Calculated properties

cubic Sn2Co3Zr2 in No. 224, elements: metals | r2SCAN meta-GGA | energy of the cheapest swap of two unlike atoms 3.02 eV
RbAuTe in P63/mmc, elements: metals | r2SCAN+rVV10 (remark: another defect is cheaper) | energy of the cheapest swap of two unlike atoms 2.74 eV
orthorhombic HfCuCsTe3 in No. 63, elements: metals | r2SCAN+rVV10 (remark: another defect is cheaper) | energy of the cheapest swap of two unlike atoms 1.68 eV
cubic CoNbGe in No. 216, elements: metals | r2SCAN meta-GGA | energy of the cheapest swap of two unlike atoms 5.15 eV
orthorhombic Au2BaGeSe4 in No. 23 | r2SCAN+rVV10 | energy of the cheapest swap of two unlike atoms 1.25 eV
cubic ZnSc3N in No. 221, elements: metals | r2SCAN meta-GGA | energy of the cheapest swap of two unlike atoms 4.38 eV
monoclinic Cu3AsSeS3 in No. 8 | r2SCAN meta-GGA | energy of the cheapest swap of two unlike atoms 1.25 eV